Calculated properties

With r²SCAN0, we obtain for C6H18Cr2N12 in R-3 (-1.6% uniaxial strain along [1-100]) a largest spin moment on one atom of 2.740 μB.

Calculations on TaRu3Co2Al4 in #38 with DFT-HSE06 (remark: doubtful) yield a largest spin moment on one atom of 1.042 μB.

Calculations on VClBr3 in #31 (at 3 GPa) with r²SCAN+rVV10 yield a largest spin moment on one atom of 0.978 μB.

With SCAN+rVV10, we obtain for Mn2CuGe in #123 (spins up-up-down-down) a largest spin moment on one atom of 3.269 μB.

Calculations on Bi2Mo2O7 in #227 with mBEEF yield a largest spin moment on one atom of 1.815 μB.

Calculations on C14H12CoN2O10 in P-1 (at 8 GPa) with mTASK yield a largest spin moment on one atom of 0.038 μB.

With LDA (VWN), we obtain for Ge2MnSe4 in #12 (spins up-up-down) a largest spin moment on one atom of 3.017 μB.

With DFT-HSE06, we obtain for Ba8Ga3FeSe4 in Cm a largest spin moment on one atom of 3.135 μB.

With DFT-PBEsol, we obtain for CuGe2O5 in #2 (on the lattice of CdGe2O5) a largest spin moment on one atom of 0.607 μB.

Calculations on Rb2CaMn2Te4 in #12 with DFT-r2SCAN yield a largest spin moment on one atom of 4.301 μB.

Calculations on NaCeSe2 in #166 with DFT-HSE06 yield a largest spin moment on one atom of 0.989 μB.

With PBEsol+SOC, we obtain for Mn2GeSe4 in #121 a largest spin moment on one atom of 3.875 μB and a largest orbital moment on one atom, in size of 0.016 μB.

Calculations on LuFeNO in #123 (spins 90° spiral) with DFT-HSE06 yield a largest spin moment on one atom of 3.442 μB.

Calculations on Rb2ReCl6 in #225 (on the lattice of K2ReCl6) with SCAN yield a largest spin moment on one atom of 2.246 μB.

With DFT-HSE06, we obtain for YMoO3 in Pnma (+2.4% uniaxial strain along [001]) (remark: not the ground state) a largest spin moment on one atom of 1.941 μB, an energy relative to the unstrained cell of 3.618 meV/atom and a uniaxial stress, positive in tension of 3.966 GPa.

Calculations on HNiOF in #160 (spins tetrahedral) with AM05 yield a largest spin moment on one atom of 1.519 μB and an energy relative to the parallel start of 17.16 meV per Ni atom.